Calculated properties

1. RbTmP4O12 (P21/c), O vacancy, site 4e at 0.16 0.71 0.1: r²SCAN with HSE06 band edges FWHM at 300 K of the luminescence from electron capture by a centre of charge +1 0.99 eV
2. YAg2Au4Al (R-3m): r²SCAN total DOS at the Fermi energy calculated with SOC 0.27 per eV per atom
3. CsRb2UCl6 (P21/c): r²SCAN+U μ0M 0.093 T
4. C15 HoIr2: r²SCAN electronic density of states at the Fermi level N(EF) 0.52 per eV per atom
5. Rb(HF)(H2PO4) (Pna2_1): r²SCAN second-order elastic constant C44 7.2 GPa, second-order elastic constant C55 8.6 GPa, second-order elastic constant C66 4.2 GPa
6. CaSc2O4 (Pnma): r²SCAN effective hole mass parallel to a 1.4 m₀, hole mass parallel to the c-axis 2.3 m₀, hole effective mass along [010] 4.7 m₀
7. In4AsP3 (Amm2), (001) face, top layer half a plane of In, then 2 P, from the bulk band edges: r²SCAN+rVV10 CBM depth below vacuum 4.12 eV
8. ScRhGa5 (P4/mmm): PET-OMat-S (machine-learned potential) ΔHf -0.53 eV/atom
9. Ba4CuRe2O12 (C2/m): r²SCAN+U site-projected magnetic moment of Cu 0.73 Bohr magnetons
10. Eu2IrGa3 (P6_3/mmc): r²SCAN absolute value of the spin moment μS at the Eu site (SOC included) 6.73 Bohr magnetons
11. Ti5Ni2Ge (I4/mcm): r²SCAN plasma frequency 2.12 eV, vF,rms 1.69 ×10⁵ m/s, product of electrical resistivity ρ and carrier mean free path λ 20.1 ×10⁻¹⁶ Ω m², ħω_p,min 1.78 eV, ωp,max 2.27 eV, resistivity–mean free path product along the best axis 17.6 ×10⁻¹⁶ Ω m²
12. ZrTiPt2Si2 (P-4m2), -4.5% biaxial strain in the (001) plane: HSE06 calculated Eg^dir 1.505 eV